Calculated properties

With r2SCAN meta-GGA, we obtain for Ag1 F6 Ge1 (P-1, no. 2) a DOS effective mass md* of the conduction band of 27 mₑ, a NC (300 K) of 3.6e+21 per cm³, an energy offset of the next same-spin conduction band of 3.65 eV, a valence-band hole effective mass of 28 mₑ, a valence band DOS mass of 16 mₑ and an effective density of states in the valence band at 300 K of 1.5e+21 per cm³.

With r²SCAN+rVV10, we obtain for RbBBr4 (Pmn21) a DOS effective mass md* of the conduction band of 1.8 mₑ, a NC (300 K) of 6e+19 per cm³, an energy separation between the two lowest conduction bands of 0.10 eV, a valence-band hole effective mass of 3.3 mₑ, a valence band DOS mass of 6.1 mₑ and an effective density of states in the valence band at 300 K of 3.8e+20 per cm³.